First-principles data

Calculations on trigonal Ti2SnSSe5 (space group P3m1) with rev-vdW-DF2 yield a unit cell volume (Z = 1) of 204.8 Å³ and a volume per atom of 22.75 Å³.
Calculations on orthorhombic RbMnCoH6 (space group Imma) with r²SCAN yield a unit cell volume of 353.9 Å³, a number of atoms in the cell of 36 and a volume per atom of 9.830 Å³.
Calculations on monoclinic Ba2Ir2Al7Cd (space group P2/m) with GGA-PBEsol yield a unit cell volume (12 atoms) of 257.2 Å³.
With PET-OMat-S (machine-learned potential), we obtain for rhombohedral Ba2AgSb (space group R3m) a unit cell volume (hexagonal axes, 12 atoms) of 547.6 Å³.
With rev-vdW-DF2, we obtain for Mg2Al2Se4S (space group P3m1) a unit cell volume (Z = 1) of 205.3 Å³.
With r²SCAN, we obtain for monoclinic Pd7Ga2O10 (space group C2/m) a unit cell volume (Z = 2) of 472.3 Å³ and a volume per atom of 12.43 Å³.
Calculations on monoclinic BePb2SnTe4 (space group P2/m) with GGA-PBEsol yield a unit cell volume of 231.6 Å³, a number of atoms in the cell of 8 and a volume per atom of 28.95 Å³.
Calculations on trigonal Si3CGe2 (space group P3m1) with LAK yield a unit cell volume of 108.8 Å³ and a number of formula units Z of 1.
With r²SCAN, we obtain for cubic Nd2InTe (space group Fm-3m) a unit cell volume of 474.4 Å³ and a number of formula units Z of 4.
Calculations on rhombohedral Na2ScO6I (space group R-3) with HSE yield a unit cell volume (hexagonal axes, Z = 3) of 348.6 Å³ and a volume per atom of 11.62 Å³.
Calculations on Ta2CuCo3Ni2 (space group Cmmm) with HSE yield a unit cell volume of 190.3 Å³ and a number of formula units Z of 2.
With GGA-PBE, we obtain for tetragonal Sr2PbSnO6 (space group P4/mmm) a unit cell volume (10 atoms) of 152.0 Å³.
Calculations on hexagonal ThRuGa (space group P-62m) with r²SCAN yield a unit cell volume of 181.3 Å³, a number of atoms in the cell of 9 and a volume per atom of 20.14 Å³.
With GGA-PBEsol, we obtain for orthorhombic OsSnS (space group Pmn2_1) a unit cell volume of 107.3 Å³ and a number of atoms in the cell of 6.
With r²SCAN, we obtain for tetragonal gadolinium copper oxide (space group I4/mmm) a unit cell volume of 178.6 Å³ and a number of atoms in the cell of 14.
With r²SCAN, we obtain for matlockite-type lanthanum oxide chloride a unit cell volume (Z = 2) of 117.8 Å³ and a volume per atom of 19.64 Å³.
With r2SCAN+rVV10, we obtain for NaSnIrH6 (space group P3m1) a unit cell volume (9 atoms) of 96.18 Å³.
Calculations on Rb2SnTeO6 (space group R3) with SevenNet-l3i5 (machine-learned potential) yield a unit cell volume (hexagonal axes) of 527.2 Å³ and a number of formula units Z of 3.
With GGA-PBEsol, we obtain for rhombohedral MgTa3Fe8 (space group R3m) a unit cell volume (hexagonal axes) of 454.2 Å³ and a number of atoms in the cell of 36.
With r²SCAN, we obtain for CmFePO (space group P4/nmm) a unit cell volume of 126.6 Å³ and a number of atoms in the cell of 8.
With rVV10, we obtain for rhombohedral LaInSe2 (space group R3m) a unit cell volume (hexagonal axes, Z = 3) of 391.9 Å³.
With GGA-PBE, we obtain for monoclinic elemental sodium (space group C2/m) a unit cell volume of 218.2 Å³, a number of atoms in the cell of 6 and a volume per atom of 36.36 Å³.
Calculations on rhombohedral SnBr3 (space group R-3) with HSE06+D3 yield a unit cell volume (hexagonal axes, 24 atoms) of 1044 Å³.
With r²SCAN, we obtain for HgMnO3 (space group R-3c) a unit cell volume (hexagonal axes, 30 atoms) of 317.1 Å³ and a volume per atom of 10.57 Å³.
Calculations on atokite (Pd3Sn) with DFT-LDA yield a unit cell volume of 61.09 Å³ and a number of formula units Z of 1.
Calculations on WNbS2Te2 (space group P3m1) with rev-vdW-DF2 yield a unit cell volume of 137.0 Å³ and a number of formula units Z of 1.
With GGA-PBEsol, we obtain for Bi2TiO5 (space group Cmc21) a unit cell volume of 482.9 Å³ and a number of atoms in the cell of 32.
With r2SCAN+rVV10, we obtain for monoclinic Na2Sn2S5 (space group C2/c) a unit cell volume of 844.6 Å³ and a number of formula units Z of 4.
With LAK, we obtain for spinel Sn3N4 (space group Fd-3m) a unit cell volume (56 atoms) of 750.1 Å³.
Calculations on orthorhombic CuSn4 (space group Ccce) with PET-OMat-S (machine-learned potential) yield a unit cell volume of 500.5 Å³ and a number of atoms in the cell of 20.
Calculations on hexagonal CsZnP (space group P6_3/mmc) with DFT-LDA yield a unit cell volume (Z = 2) of 157.8 Å³.
With r²SCAN, we obtain for Li3Rh4O8 (space group R-3m) a unit cell volume (hexagonal axes) of 459.0 Å³ and a number of formula units Z of 3.